| formula | space group | functional | remark | result |
|---|---|---|---|---|
| Mg<sub>3</sub>PN | No. 127 | r2SCAN + spin-orbit coupling | - | thermoelectric power of the undoped crystal parallel to the c axis at 900 K -843 μV/K |
| SmAgPb | No. 186 | r2SCAN + spin-orbit coupling | The undoped crystal's own electrons and holes change the coefficient by 10 μV/K or more up to 10²⁰ per cm³ at 300 K, up to 10²⁰ at 600 K and up to 10²¹ at 900 K, and the second set's often at heavier doping and lower temperature too. Those values, of which some even have their sign reversed, hang on the overlap, and on giving electrons and holes the same relaxation time. r2SCAN can close a real gap. In the DFT code and without spin-orbit coupling, HSE06 gives these bands no gap | Seebeck coefficient along a at zero doping and T = 300 K -15 μV/K; Seebeck coefficient along a at zero doping and T = 600 K -23 μV/K; Seebeck coefficient along a at zero doping and T = 900 K -25 μV/K; thermoelectric power of the undoped crystal parallel to the c axis at 300 K -37 μV/K; thermoelectric power of the undoped crystal parallel to the c axis at 600 K -61 μV/K; thermoelectric power of the undoped crystal parallel to the c axis at 900 K -65 μV/K |